Calculated properties

r2SCAN meta-GGA gives hexagonal Al₅C₃N in P6₃/mmc a one-dimensional root-mean-square displacement of carbon at 0 K of 5.2 pm, a one-dimensional root-mean-square displacement of carbon at room temperature of 6.3 pm, a one-dimensional root-mean-square displacement of nitrogen at 0 K of 4.8 pm, a one-dimensional root-mean-square displacement of nitrogen at room temperature of 5.9 pm, a one-dimensional root-mean-square displacement of aluminum at 0 K of 4.6 pm and a one-dimensional root-mean-square displacement of aluminum at room temperature of 6.6 pm.

r2SCAN meta-GGA gives orthorhombic NiRuIr in Imm2 an average Bader charge of Ni of 0.15 e, an average Bader charge of Ru of 0.19 e and an average Bader charge of Ir of -0.34 e.